{"compound": "TlMnAcBr₆ (thallium manganese actinium bromide)", "space_group": "P3̄1c, trigonal", "method": "r2SCAN+U+rVV10", "E_hull [meV atom⁻¹]": 105, "theoretical density [g/cm³]": 4.92, "formation energy per atom including spin-orbit coupling [eV/atom]": -1.579}
{"compound": "I4/mmm OsAl₂(001) with a P6₃mc ZnO(101̄0) overlayer", "method": "r2SCAN+rVV10", "work per unit area to separate the interface into two free surfaces [J m-2]": 2.42, "minimum distance across the interface d_min [angstrom]": 1.82, "interfacial dipole [eV]": 1.22}
{"compound": "NiRh₂ZnC (nickel rhodium zinc carbide)", "space_group": "P4/mmm, tetragonal", "method": "r²SCAN", "nearest-neighbour bond length d(Ni–C) [angstrom]": 1.86, "nearest-neighbour bond length d(Rh–C) [angstrom]": 2.01, "nearest-neighbour bond length d(Rh–Zn) [angstrom]": 2.74}
{"compound": "TiSn₂O₆ (titanium tin oxide)", "space_group": "P3̄1m, trigonal", "method": "SevenNet-l3i5 (machine-learned potential)", "softest optical mode frequency at q = 0 (negative if unstable) [cm⁻¹]": 82.17}